Computed values

rhombohedral Ba2Pt3O8 in R-3m
functional: r²SCAN
Ba-projected mean phonon frequency: 112 cm-1
Pt-projected mean phonon frequency: 192 cm-1
O-projected mean phonon frequency: 464 cm-1

monoclinic CsLiSO3·2H2O in Cm
functional: r²SCAN
Cs-projected mean phonon frequency: 55 cm-1
Li-projected mean phonon frequency: 421 cm-1
H-projected mean phonon frequency: 1699 cm-1
S-projected mean phonon frequency: 501 cm-1
O-projected mean phonon frequency: 400 cm-1